DFT results

C15 ScAl2 in Fd-3m by PET-OMAD-S (machine-learned potential) -> incompressibility 80 GPa
Mo3NiB3 in Cmcm by r²SCAN+rVV10 -> magnetic moment 0.00 μB per atom
Fe3Ir2 in P4/m by r2SCAN meta-GGA -> crystallographic density Dx 13.83 g cm⁻³, energy above the convex hull of competing phases 27 meV/atom, E_coh 5.81 eV/atom, DOS at EF 0.40 per eV per atom
trititanium aluminide in Fm-3m by DFT-LDA -> crystallographic density Dx 4.53 g cm⁻³, DOS at EF 1.46 per eV per atom; vs experiment: Ti3Al (P63/mmc): density 4.2 g/cm³